Q: What does r2SCAN give for CdSc₂Te₄ [#82]?
A: The unit cell volume is 524.6 Å³ and the number of atoms in the cell is 14.

Q: What does r²SCAN+D3(BJ) give for Rh₃Zn₂In [#123]?
A: The cell volume is 84.63 Å³, the number of formula units Z is 1 and the volume per atom is 14.10 Å³.

Q: What does EAM (force field) give for Zr₄CoAg [#124]?
A: The conventional cell volume (12 atoms) is 238.8 Å³ and the volume per atom is 19.90 Å³.

Task: estimate the PET-OMat-S (machine-learned potential) result for MgCo₂ [#194].
Answer: unit-cell volume 157.8 Å³, number of formula units Z 4 and volume per atom 13.15 Å³

Task: estimate the PBEsol result for HoTiGe [#129].
Answer: cell volume V 122.7 Å³ and number of formula units Z 2

Task: estimate the r2SCAN result for Ti₃Cu₂NiGa₂Al [#38].
Answer: unit cell volume 253.8 Å³, number of formula units Z 2 and volume per atom 14.10 Å³

Task: estimate the PBEsol result for CrSi₂ [#181].
Answer: unit cell volume (Z = 3) 104.3 Å³ and volume per atom 11.59 Å³

Task: estimate the LDA result for InAlS₃ [#194].
Answer: unit cell volume (Z = 2) 200.1 Å³

Q: What does r²SCAN+U give for Sr4CoRuO8 [Cmmm]?
A: The unit cell volume (Z = 2) is 383.9 Å³.

Q: What does PBEsol give for Zr₅N₆ [#12]?
A: The cell volume is 277.2 Å³ and the number of formula units Z is 2.

Q: What does PBE give for wurtzite GaN [P63mc]?
A: The cell volume V is 47.62 Å³ and the number of formula units Z is 2.

Task: estimate the PET-OMat-S (machine-learned potential) result for K₃CrF₆ [#225].
Answer: cell volume (40 atoms) 705.3 Å³ and volume per atom 17.63 Å³

Q: What does PBEsol give for CaRe₉Ru₅₀ [#189]?
A: The unit cell volume is 816.6 Å³ and the number of atoms in the cell is 60.

Q: What does PET-OMat-S (machine-learned potential) give for HfSn₂GeO₈ [#35]?
A: The unit cell volume (24 atoms) is 285.9 Å³.

Task: estimate the rev-vdW-DF2 result for ZnSn2GeO4 [Cm].
Answer: unit cell volume (16 atoms) 243.3 Å³

Task: estimate the MACE-MPA-0 (machine-learned potential) result for MnFe₃CoNi [#99].
Answer: cell volume 67.94 Å³ and number of formula units Z 1